DFT results

r²SCAN gives Ga5Ru2Sr [Immm, orthorhombic] a formation energy of -0.4 eV/atom.
r²SCAN with HSE06 band edges predicts that substitutional nitrogen on the oxygen site in Al10ZnO16 [R3m, rhombohedral] (Wyckoff site 9b, x = 0.15, y = 0.85, z = 0.27, growth conditions minimizing the defect formation energy) (remark: further charges may be stable) has a formation energy with Fermi level at valence band top (charge 0) of 2.70 eV and a formation energy with Fermi level at valence band top (charge -1) of 4.74 eV.
r²SCAN+rVV10 gives Bi2ZnS4 [Fd-3m] a gap slope with pressure of -3.4 meV/GPa, a calculated gap slope with log volume of 0.24 eV, a calculated least direct gap slope with log volume of -1.66 eV and a hydrostatic bulk modulus of 70.0 GPa.
r²SCAN+U gives WCu3O5 [Amm2, orthorhombic] a largest atomic moment of 0.56 μB, a magnetisation of 0.00 T and a lead of parallel spins over the best other order of -15 meV per magnetic atom.
r²SCAN+rVV10 predicts that melt-quenched amorphous Ge33Te35Se32 (remark: a learned potential made the glass; this method failed its lab check; its conductivities tend to be low) has a Allen-Feldman thermal conductivity (600 K) of 0.136 W/(m K).
r²SCAN+rVV10 gives Sb2TeSe2 [R-3m, rhombohedral] a field gradient Vzz (Sb) of -0.008 ×10²¹ V/m², a field gradient's asymmetry (Sb) of 0.00, a quadrupole coupling size (Sb) of 0.104 MHz, a highest NQR line (Sb) of 0.031 MHz, a field gradient Vzz (Te) of 18.7 ×10²¹ V/m² and a field gradient's asymmetry (Te) of 0.00.
HSE predicts that CuAu2Ti [P4/mmm, tetragonal] has a density of states within about 0.2 eV of the Fermi level of 0.349 states/eV per atom, a spin polarisation near the Fermi level of 20.70 % and a largest spin moment on one atom of 0.893 μB.
LDA predicts that SnZnAu2Te4 [I-4, tetragonal] has a volume of 30 Å³/atom.
r²SCAN gives Nb2Fe3Ru [R-3m] a field gradient Vzz (Ru) of -2.84 ×10²¹ V/m², a field gradient's asymmetry (Ru) of 0.00, a quadrupole coupling size (Ru) of 31.6 MHz and a highest NQR line (Ru) of 9.48 MHz.
GGA-PBEsol predicts that Y4PSb3 [Cmmm] has a lowest optical phonon at the zone centre (negative if imaginary) of 72.13 cm⁻¹.
r²SCAN gives LuRh3B [Pm-3m] a Curie temperature of 62 K, a mean field temperature of 77 K, a Curie Weiss temperature of 77 K and a magnon bandwidth of 389 meV.
r²SCAN+rVV10 predicts that Zn2(BO3)(OH)·H2O [P1, triclinic] has a field gradient Vzz (B) of 2.57 ×10²¹ V/m², a field gradient's asymmetry (B) of 0.02, a quadrupole coupling size (B) of 2.53 MHz and a highest NQR line (B) of 1.26 MHz.
optPBE-vdW predicts that AuCrTe4 [P2/m, monoclinic] (remark: not the ground state) has a volume of 29 Å³/atom.
r²SCAN+rVV10 predicts that magnesium amidoborane monoammoniate [P2_1/c, monoclinic] has a calculated layer band gap of 5.00 eV and a calculated layer least direct gap of 5.04 eV.
r²SCAN predicts that Y6GeC2S3 [C2/m, monoclinic] has a plasma frequency of 1.78 eV, a rms Fermi velocity of 4.85 ×10⁵ m/s, a resistivity times mean free path of 79.8 ×10⁻¹⁶ Ω m², a lowest plasma frequency of 1.59 eV, a highest plasma frequency of 2.06 eV and a resistivity times mean free path along best axis of 55.3 ×10⁻¹⁶ Ω m².
r²SCAN with HSE06 band edges predicts that a vacancy on the dysprosium sublattice in ZnDy2S4 [Pnma, orthorhombic] (crystallographic site 4c, frac. coords. [0.23, 0.25, 0.49]) has a zero phonon line (electron capture at charge +1) of 1.84 eV, a relaxation energy (electron capture at charge +1) of 1.35 eV, a mean phonon energy (electron capture at charge +1) of 23 meV, a lower bound on the Huang Rhys factor (electron capture at charge +1) of 58.0 and a classical barrier to nonradiative capture (electron capture at charge +1) of 0.05 eV.
GGA-PBEsol predicts that PdMoWV [I4mm, tetragonal] has an elastic Debye temperature of 375.0 K.
r²SCAN+U predicts that FeCoFrF6 [Imma, orthorhombic] has a net magnetic moment of 0.2 μB/atom.
r²SCAN+SOC predicts that PbSnSi [P-3m1, trigonal] has a formation energy of 0.3 eV/atom.
HSE06+SOC gives electrons in BaGa2SiS6 [P1] a Seebeck coefficient at 300 K (doping 1e+18 per cm³) of -406 μV/K, a Seebeck coefficient at 300 K (doping 1e+19 per cm³) of -216 μV/K, a Seebeck coefficient at 300 K (doping 1e+20 per cm³) of -76 μV/K and a Seebeck coefficient at 300 K (doping 1e+21 per cm³) of -41 μV/K.
r²SCAN+rVV10 predicts that hafnium lutetium silicon oxynitride glass (Lu/(Hf+Lu+Si) = 0.4, Si/(Hf+Lu+Si) = 0.05, N/(N+O) = 0.5) (remark: a learned potential made the glass) has an electronic dielectric constant of 5.44 and a static dielectric constant of 21.5.
r²SCAN gives CaMg4In5 [P4/mmm] a states at the Fermi level of 0.35 per eV per atom.
r²SCAN gives CrLa3N5(112) [I4/mcm, tetragonal] (terminated by half a layer of La over N) a tensile surface stress averaged over directions of -0.6 N/m.
r²SCAN+rVV10 gives NiCaSrSi [R3m, rhombohedral] a mean Bader basin volume (Sr) of 29.7 Å³, a mean Bader basin volume (Ca) of 31.3 Å³, a mean Bader basin volume (Ni) of 23.0 Å³ and a mean Bader basin volume (Si) of 27.7 Å³.